r²SCAN+U shifted to the HSE06 gap gives Ca3Co2Si4O14 [C2/c, no. 15] a long-wavelength index of refraction of 1.82, an electronic contribution to the dielectric constant of 3.30, an index of refraction at 589 nm of 1.88, a birefringence in the long-wavelength limit of 0.122, a Δn(589 nm) of 0.189 and an Abbe value of 12.

r²SCAN+rVV10 gives C15H18O3S2 [Cc, no. 9] an average volume per atom of 9.4 Å³ per atom.

r2SCAN predicts that barium tetraphosphate (Ba3P4O13) [P-1, no. 2] (at 300 K) has a median velocity of the phonons responsible for heat conduction of 1.9 km s⁻¹.

PBEsol predicts that B2SbAs [Cm] (Cm order with 56% unlike pairs) has a formation energy of 0.21 eV/atom.

HSE06 gives Mg2ZnTe2S [Cmc21, no. 36] a calculated lowest direct bandgap of 3.15 eV, a crystal density of 3.94 g/cm3 and an energy above the lowest-energy combination of other phases of 68 meV atom⁻¹.

HSE06 gives C14H12MnN6O6 [P21/c, no. 14] a calculated band-gap energy of 3.00 eV.

MS-B86bl gives Mg2Pt9Au [P4/mmm, no. 123] a density of states N(E) averaged over approximately EF ± 0.4 eV of 0.744 states/eV per atom.

LDA predicts that 1T-palladium diselenide has a density of states N(E) averaged over approximately EF ± 0.2 eV of 0.406 states/eV per atom and a Fermi-surface average of vF of 5.923 10⁵ m/s.

PET-MAD-S 1.6 (machine-learned potential) predicts that Cu5Au3In [Imm2, no. 44] has a formation energy of -0.02 eV/atom.

r²SCAN + SOC gives ZnH2P2O7 [C2/c, no. 15] a valence-band spin-splitting energy of 0.00 meV, a VB spin-splitting coefficient α of 0.00 eV Å, a SOC-induced conduction-band spin splitting of 0.00 meV and a SOC-induced spin-splitting parameter α (conduction band) of 0.00 eV Å.

LDA predicts that the Co2Cu2Al (001) surface [I4/mmm, no. 139] (7.1 Å film) has a density of states N(E) averaged over approximately EF ± 0.2 eV of 1.233 states/eV per atom, a spin polarisation near the Fermi level of -66.90 %, a maximum spin magnetic moment on a single atom of 0.651 Bohr magnetons, an E_MAE (easy axis > 0) of -0.109 meV atom⁻¹, an E_MCA/A of the film (> 0 for easy axis) of -1.141 mJ/m² and a local orbital moment on the most magnetic species of 0.029 Bohr magnetons.

r²SCAN+rVV10 gives Rb2Th2S5 [Cmce, no. 64] (at 300 K) a median speed of the phonons responsible for heat conduction along the easiest heat-flow direction of 1.9 km s⁻¹ and a median relaxation time τ of the heat carriers in the direction of maximum thermal conductivity of 12 ps.

r2SCAN predicts that Cr3Al [Immm, no. 71] has an electron band mass of 0.90 m_e.

r2SCAN gives Ni3PtSi4 [Pmm2, no. 25] a second-order elastic constant C11 of 247 GPa, a second-order elastic constant C12 of 172 GPa, a second-order elastic constant C13 of 129 GPa, a second-order elastic constant C22 of 192 GPa, a second-order elastic constant C23 of 138 GPa and a second-order elastic constant C33 of 419 GPa.

r²SCAN with HSE06 band edges predicts that Cu at an interstitial site (Cu_i) in zinc oxysulfate (Zn3O(SO4)2) [P21/m, no. 11] (in the growth that favours it most) (remark: further charges may be stable) has an E_form (EF at midgap) of 1.44 eV.

r2SCAN gives PrWN3 [R3c] a splitting of the top two valence bands of 0.62 eV.

r²SCAN+rVV10 with HSE06 band edges predicts that a Se-site vacancy (VSe) in Ba5Se4S [Immm, no. 71] (site 4j at 0.5 0 0.3) (remark: further charges may be stable) has a (+/2+) double donor level above the valence band of 1.55 eV, a (+/2+) double donor level below the conduction band of 1.29 eV, a (0/+) donor level above the valence band of 2.77 eV and a (0/+) donor level below the conduction band of 0.07 eV.

PBEsol+DMFT predicts that Mn2Fe2Pd3 [Imm2] (+4.5% shear strain between [100] and [010]) has a largest persistent d-electron local moment in the paramagnet of 2.828 Bohr magnetons and a highest instantaneous on-site magnetic moment of the d electrons of 3.221 Bohr magnetons.

r2SCAN gives Y5HfN6 [C2/m, no. 12] an average volume per atom of 14.0 Å³ per atom.

vdW-DF-cx predicts that zinc blende beryllium selenide [F-43m, no. 216] has a formation energy of -0.83 eV/atom.

r²SCAN + SOC predicts that CrNiIr [Imm2, no. 44] has an orbital moment of Cr for c-axis magnetisation of 0.059 Bohr magnetons and an orbital moment of Ni for c-axis magnetisation of 0.017 Bohr magnetons.

HSE06 predicts that InB2NSb2 [P3m1] (remark: without LO-TO splitting) has an ω_max(Γ) of 869 cm-1.

r2SCAN predicts that TiNb2MoN4 [P3m1, no. 156] (remark: without LO-TO splitting) has an ω_max(Γ) of 600 cm-1.

r2SCAN predicts that ZrNi4P2 [P42/mnm, no. 136] has an ε2 at 0.5 eV excluding the intraband (Drude) term of 76, an ε2 at 0.75 eV excluding the intraband (Drude) term of 57, an ε2 at 1 eV excluding the intraband (Drude) term of 36, an ε2 at 1.25 eV excluding the intraband (Drude) term of 26, an ε2 at 1.5 eV excluding the intraband (Drude) term of 20 and an ε2 at 2 eV excluding the intraband (Drude) term of 12.

HSE06 predicts that La2SiO4(CN2) [P21/c, no. 14] has an electronic contribution to the dielectric constant of 3.69, a refractive index n of 1.92, a birefringence of 0.146, a normal-incidence reflectance below the band gap of 0.100 and an electronic polarisability of 15.2 Å³ per formula unit.

r2SCAN predicts that a self-localized hole in Ba2LaAg5S6 [C2/m, no. 12] (remark: no self-trapped carrier was found) has an E_trap of 0.00 eV.

r2SCAN gives Y4Pt3 [R-3, no. 148] a plasma frequency ωp of 2.08 eV, an rms electron group velocity at EF of 2.61 ×10⁵ m/s, an electrical resistivity times electron MFP of 31.5 ×10⁻¹⁶ Ω m², a lowest Drude plasma frequency of 1.99 eV, an ωp,max of 2.12 eV and a ρλ product along the best axis of 30.3 ×10⁻¹⁶ Ω m².

HSE06 + SOC gives holes in Ca3P3N7 [P2/c, no. 13] a thermopower S with 1e+18 carriers/cm³ at 300 K of 647 μV/K, a thermopower S with 1e+19 carriers/cm³ at 300 K of 449 μV/K, a thermopower S with 1e+20 carriers/cm³ at 300 K of 256 μV/K and a thermopower S with 1e+21 carriers/cm³ at 300 K of 83 μV/K.

r2SCAN gives Ba2Mg3ZnGe4 [P-4m2, no. 115] a crystal density of 4.89 g/cm3.

r²SCAN+U predicts that O3-lithium chromium oxide has a total magnetic moment per atom of 0.00 μB/atom.

r2SCAN gives Ca2MgP2 [Cmc21, no. 36] a square root of the per-axis mean-square displacement (MSD) of Ca at 298 K of 0.102 Å, a square root of the per-axis mean-square displacement (MSD) of Mg at 298 K of 0.095 Å and a square root of the per-axis mean-square displacement (MSD) of P at 298 K of 0.091 Å.

HSE06 gives yttrium(III) hydroxide (Y(OH)3) [R-3, no. 148] a calculated band-gap energy of 6.71 eV.